First-principles data

With PBEsol, we obtain for AlTl (R3̄m) a unit-cell volume (hexagonal axes, Z = 3) of 138.6 Å³.
Calculations on Ag₂Ca₄Ga (R3̄m) with r²SCAN yield a unit-cell volume (hexagonal axes) of 588.4 Å³ and a number of formula units Z of 3.
With r²SCAN, we obtain for Hf₅Hg₄N₄ (R3̄m) a unit cell volume (hexagonal axes, Z = 3) of 634.5 Å³.
With r²SCAN, we obtain for CsRb2UF7 (P4/mbm) a volume of the unit cell of 458.3 Å³ and a number of formula units Z of 2.
Calculations on Al₂Y (I4/mmm) with revTPSS yield a volume of the conventional unit cell of 124.2 Å³ and a number of formula units Z of 2.
With HSE06+D3, we obtain for As₄B₅P (R3m) a cell volume (hexagonal axes, 30 atoms) of 383.1 Å³ and a volume per atom of 12.77 Å³.
Calculations on SnSi2 (C2/m) with GFN1-xTB (tight binding) yield a volume of the unit cell (12 atoms) of 298.3 Å³.
Calculations on AlMo₆Pt (Pm3̄) with PBEsol yield a volume of the unit cell (Z = 1) of 120.8 Å³ and a volume per atom of 15.10 Å³.
Calculations on Ir₃O₈Ru (Immm) with r²SCAN yield a cell volume V (Z = 2) of 253.7 Å³.
Calculations on Al₂N₃Sc (I4cm) with r²SCAN yield a volume of the conventional unit cell of 546.2 Å³ and a number of formula units Z of 8.
With r2SCAN+rVV10, we obtain for InSeBr (P3m1) a volume of the unit cell of 95.13 Å³ and a number of formula units Z of 1.
Calculations on Cu₂Pd₃S (P4₁32) with r²SCAN yield a cell volume V (Z = 4) of 354.2 Å³ and a volume per atom of 14.76 Å³.
With HSE06, we obtain for Si₄TiZr (C2/m) a cell volume V of 181.7 Å³ and a number of formula units Z of 2.
With r²SCAN, we obtain for CaNaO₄Ta (Cmcm) a volume of the unit cell of 422.0 Å³ and a number of formula units Z of 4.
With r²SCAN, we obtain for Ga₄Mg₄Zn₃ (P2/m) a cell volume of 195.5 Å³ and a number of atoms in the cell of 11.
Calculations on Ga₄S₇Sn (Pc) with PBE0 yield a volume of the conventional unit cell (Z = 2) of 570.0 Å³.
With BEEF-vdW, we obtain for Ga₂In (I4/mmm) (remark: doubtful: the k-mesh, or the interpolation on it, may be too coarse) a conventional cell volume (6 atoms) of 136.9 Å³.
With PET-OMAD-S (machine-learned potential), we obtain for wurtzite GaP (P63mc) a unit-cell volume (4 atoms) of 80.43 Å³ and a volume per atom of 20.11 Å³.
With vdW-DF2, we obtain for SrPdS (I41md) a cell volume (Z = 4) of 287.2 Å³.
With r2SCAN+rVV10, we obtain for BaSe₃ (P4̄2₁m) a unit cell volume of 225.4 Å³ and a number of formula units Z of 2.
With r²SCAN, we obtain for AlB2-type B₂Lu (P6/mmm) a unit cell volume (3 atoms) of 33.57 Å³.
With r²SCAN, we obtain for Y2LuHf3Ir6 (Immm) a volume of the conventional unit cell (24 atoms) of 440.0 Å³ and a volume per atom of 18.34 Å³.
With r²SCAN, we obtain for GaMn₂Mo (P4/mmm) a unit cell volume (4 atoms) of 58.12 Å³ and a volume per atom of 14.53 Å³.
Calculations on Fe₅GaMn₂N₈ (Cm) with r²SCAN yield a unit-cell volume of 353.6 Å³ and a number of atoms in the cell of 32.